First-principles data

compound & space group & case & theory & remark & result \\
\hline
Y4InSnC2 & P-6m2 & (11-20) surface, 3.6 Å film & DFT-HSE06 & doubtful: it includes the strain energy of another functional's geometry & surface energy γ 1.0 J/m^2 \\
Ba2MnRuO6 & C2/m & - & r2SCAN+U shifted to the HSE06 gap & - & static refractive index n(0) 2.55; optical dielectric constant 6.51; optical constant n at 589 nm 2.69; static electronic birefringence 0.228; birefringence at 589 nm 0.651; direct-transition absorption onset at α = 1 × 10⁴ cm⁻¹ 1.46 eV \\
Tl$_{3}$LaNp$_{2}$Te$_{6}$ & C2/m & - & r2SCAN+rVV10 & - & mean energy of the filled tellurium 5p states measured from the valence band edge -2.30 eV \\
Fr2PdCl6 & Fm-3m & - & r2SCAN+rVV10 & - & volume per atom 30 Å³/atom \\
AgPdF$_{6}$ & Cc & - & DFT-r2SCAN & - & average spin moment m$_{s}$ per Ag site including the moments it induces 1 μ_B \\
La5Ru2Pd & I4/mcm & - & DFT-r2SCAN & - & ⟨V$_{Bader}$⟩(La) 25.6 Å^3; ⟨V$_{Bader}$⟩(Ru) 26.7 Å^3; ⟨V$_{Bader}$⟩(Pd) 34.4 Å^3 \\
Hf$_{2}$TiSnS$_{8}$ & C2/m & two-dimensional structure, 2-layer-thick film & MACE-MPA-0+D3(BJ) (machine-learned potential) & - & energy of cleavage 0.4 J/m^2 \\
Sc6AuC4 & Cmcm & - & DFT-r2SCAN & - & Sc 3d partial density of states at the Fermi level per eV per Sc atom 0.29; Au 5d partial density of states at the Fermi level per eV per Au atom 0.074; C 2p partial density of states at the Fermi level per eV per C atom 0.18 \\
Cu$_{4}$BiP$_{10}$ & R3m & - & DFT-r2SCAN & - & cell length a 7.332 Å; lattice parameter c 17.77 Å \\
KY$_{3}$F$_{10}$ & Fm-3m & Mg atom occupying an Y lattice site, at the chemical potential limit most favorable to the defect & r2SCAN with HSE06 band edges & - & E$_{form}$ at the VBM (q = 0) 0.98 eV; E$_{form}$ at the VBM (q = -1) 4.12 eV \\
SrAlSi$_{5}$O$_{2}$N$_{7}$ & P1 & - & DFT-r2SCAN & signs depend on the cell's orientation & electronic part of the linear electro-optic coefficient r$_{22}$ 0.42 pm/V; electronic part of the linear electro-optic coefficient r$_{11}$ 0.04 pm/V; electronic part of the linear electro-optic coefficient r$_{12}$ -0.30 pm/V; electronic part of the linear electro-optic coefficient r$_{23}$ 0.23 pm/V; electronic part of the linear electro-optic coefficient r$_{62}$ 0.25 pm/V; electronic part of the linear electro-optic coefficient r$_{33}$ -0.05 pm/V \\
Te$_{0.42}$Si$_{0.41}$Ge$_{0.17}$ glass & - & - & r2SCAN+rVV10 & a learned potential made the glass; its conductivities tend to be high & glass-limit thermal conductivity at 300 K from Cahill's formula 0.40 W/m-K; Cahill–Pohl κ$_{min}$ in the high-temperature limit 0.41 W/m-K; compressional wave velocity 3.25 km/s; v$_{T}$ 1.86 km/s \\